r²SCAN+rVV10 gives monoclinic TlGeICl2 (space group Cm) a volume per atom of 33.2 A^3/atom.
r2SCAN meta-GGA predicts that tetragonal ZrTi3Pd12 (space group P4/mmm) has an absorption cross section per particle volume (C_abs/V) for a small sphere immersed in water, 400 to 700 nm of 8.1 μm²/μm³ and an absorption cross section per particle volume (C_abs/V) for a small sphere immersed in water, 700 to 1350 nm of 1.8 μm²/μm³.
r²SCAN+rVV10 gives delta-Cd(IO3)2 an average volume of cadmium atoms by Bader partitioning of 14.6 Å3, an average volume of iodine atoms by Bader partitioning of 16.2 Å3 and an average volume of oxygen atoms by Bader partitioning of 15.4 Å3.
r2SCAN meta-GGA predicts that monoclinic AgAl3 (space group P2/c) has a hyperbolic bandwidth of 0.00 eV and an interband ε2 averaged over 800–2500 nm of 63.
r²SCAN+rVV10 gives hexagonal VWSe2S2 (space group P-6m2) a ΔE_hull of 21 meV atom⁻¹, an energy of cohesion of 5.01 eV/atom, a density ρ of 6.58 g/cc and a formation enthalpy with spin-orbit coupling of -0.853 eV/atom.
optB88-vdW gives Ru5CoNi2 (space group I4/mmm) (at 4 GPa) a density of states N(E) averaged over approximately EF ± 0.2 eV of 1.194 states/eV per atom, a spin polarisation of the electronic states near the Fermi level of -4.27 % and a maximum local spin moment of 1.094 μ_B.
r²SCANh predicts that monoclinic Cu16Al15AsSe16S16 (space group C2) has a calculated band-gap energy of 2.00 eV.
r²SCAN+rVV10 predicts that triclinic C3H11N11O3 (space group P-1) has a calculated band-gap energy of 3.37 eV.